DFT results

| Compound | Symmetry | Theory | Result |
|---|---|---|---|
| Mo4AlGeC2 | P-6m2 | r²SCAN | ⟨V_Bader⟩(Mo) 14.5 Å3; ⟨V_Bader⟩(Al) 13.2 Å3; ⟨V_Bader⟩(Ge) 16.8 Å3; ⟨V_Bader⟩(C) 9.2 Å3 |
| Ni2MnGeO6 | R3 | r2SCAN+U | ⟨V_Bader⟩(Ni) 8.5 Å3; ⟨V_Bader⟩(Mn) 6.8 Å3; ⟨V_Bader⟩(Ge) 6.2 Å3; ⟨V_Bader⟩(O) 10.7 Å3 |
| Y2Ni2Sb | P4/mbm | r²SCAN | ⟨V_Bader⟩(Y) 15.5 Å3; ⟨V_Bader⟩(Ni) 19.0 Å3; ⟨V_Bader⟩(Sb) 30.0 Å3 |
| Mg3Pd20Si6 | Fm-3m | r²SCAN | ⟨V_Bader⟩(Mg) 6.2 Å3; ⟨V_Bader⟩(Pd) 18.2 Å3; ⟨V_Bader⟩(Si) 9.4 Å3 |
| LaRhAg | Pmma | r²SCAN | ⟨V_Bader⟩(La) 22.2 Å3; ⟨V_Bader⟩(Rh) 22.0 Å3; ⟨V_Bader⟩(Ag) 26.6 Å3 |
| KCrP2Se4S3 | C2 | r2SCAN+rVV10 | ⟨V_Bader⟩(K) 23.0 Å3; ⟨V_Bader⟩(Cr) 10.5 Å3; ⟨V_Bader⟩(P) 12.8 Å3; ⟨V_Bader⟩(Se) 33.3 Å3; ⟨V_Bader⟩(S) 27.6 Å3 |
| La2Pt4AlSn3 | P-4m2 | r²SCAN | ⟨V_Bader⟩(La) 22.5 Å3; ⟨V_Bader⟩(Pt) 26.9 Å3; ⟨V_Bader⟩(Al) 9.0 Å3; ⟨V_Bader⟩(Sn) 19.4 Å3 |
| C8H19N3O2SSn2 | P-1 | r2SCAN+rVV10 | ⟨V_Bader⟩(N) 12.6 Å3; ⟨V_Bader⟩(H) 7.0 Å3; ⟨V_Bader⟩(Sn) 14.4 Å3; ⟨V_Bader⟩(C) 11.1 Å3; ⟨V_Bader⟩(O) 14.8 Å3; ⟨V_Bader⟩(S) 34.2 Å3 |
| Cu8Ga2Al | C2/m | r²SCAN | ⟨V_Bader⟩(Cu) 12.7 Å3; ⟨V_Bader⟩(Ga) 13.1 Å3; ⟨V_Bader⟩(Al) 7.2 Å3 |
| Y2Ni5Ge3 | Cmc21 | r²SCAN | ⟨V_Bader⟩(Y) 15.0 Å3; ⟨V_Bader⟩(Ni) 13.9 Å3; ⟨V_Bader⟩(Ge) 17.7 Å3 |
| LaCoSi2 | R-3m | r²SCAN | ⟨V_Bader⟩(La) 22.6 Å3; ⟨V_Bader⟩(Co) 15.4 Å3; ⟨V_Bader⟩(Si) 16.9 Å3 |
| Ca3Rh9Sn3Si2 | P-62m | r²SCAN | ⟨V_Bader⟩(Ca) 12.3 Å3; ⟨V_Bader⟩(Rh) 19.8 Å3; ⟨V_Bader⟩(Sn) 17.1 Å3; ⟨V_Bader⟩(Si) 10.4 Å3 |
| BaSrMgP2 | Cmc21 | r2SCAN+rVV10 | ⟨V_Bader⟩(Ba) 30.1 Å3; ⟨V_Bader⟩(Sr) 19.5 Å3; ⟨V_Bader⟩(Mg) 7.1 Å3; ⟨V_Bader⟩(P) 42.3 Å3 |
| Eu3S2F4 | I4/mmm | r²SCAN | ⟨V_Bader⟩(Eu) 16.4 Å3; ⟨V_Bader⟩(S) 26.0 Å3; ⟨V_Bader⟩(F) 13.2 Å3 |
| Y6RhSe3S2 | C2/m | r²SCAN | ⟨V_Bader⟩(Y) 15.7 Å3; ⟨V_Bader⟩(Rh) 32.8 Å3; ⟨V_Bader⟩(Se) 31.8 Å3; ⟨V_Bader⟩(S) 27.6 Å3 |
| Y6CuAl5 | Cmmm | r²SCAN | ⟨V_Bader⟩(Y) 17.6 Å3; ⟨V_Bader⟩(Cu) 24.2 Å3; ⟨V_Bader⟩(Al) 29.6 Å3 |
| La5Ni2Ge5 | C2/m | r²SCAN | ⟨V_Bader⟩(La) 23.3 Å3; ⟨V_Bader⟩(Ni) 17.4 Å3; ⟨V_Bader⟩(Ge) 27.7 Å3 |
| Mn6FeCo | P4/mmm | r²SCAN | ⟨V_Bader⟩(Mn) 12.4 Å3; ⟨V_Bader⟩(Fe) 13.4 Å3; ⟨V_Bader⟩(Co) 13.8 Å3 |
| Rb2TlPaF8 | I-4m2 | r²SCAN | ⟨V_Bader⟩(Rb) 25.4 Å3; ⟨V_Bader⟩(Tl) 29.6 Å3; ⟨V_Bader⟩(Pa) 14.9 Å3; ⟨V_Bader⟩(F) 15.6 Å3 |
| C18H17N3OS | P-1 | r2SCAN+rVV10 | ⟨V_Bader⟩(C) 9.8 Å3; ⟨V_Bader⟩(H) 6.5 Å3; ⟨V_Bader⟩(O) 17.6 Å3; ⟨V_Bader⟩(N) 14.2 Å3; ⟨V_Bader⟩(S) 21.3 Å3 |
| Pd6Au3Ga | P21/m | r²SCAN | ⟨V_Bader⟩(Pd) 15.3 Å3; ⟨V_Bader⟩(Au) 17.6 Å3; ⟨V_Bader⟩(Ga) 11.1 Å3 |
| CsLiCu2Cl4 | I222 | r2SCAN+rVV10 | ⟨V_Bader⟩(Cs) 36.0 Å3; ⟨V_Bader⟩(Li) 3.6 Å3; ⟨V_Bader⟩(Cu) 18.1 Å3; ⟨V_Bader⟩(Cl) 32.4 Å3 |
| Sc3AgAu2 | P4/mmm | r²SCAN | ⟨V_Bader⟩(Sc) 11.3 Å3; ⟨V_Bader⟩(Ag) 26.8 Å3; ⟨V_Bader⟩(Au) 28.2 Å3 |
| In2Se3 | C2/m | r2SCAN+rVV10 | ⟨V_Bader⟩(In) 20.6 Å3; ⟨V_Bader⟩(Se) 33.8 Å3 |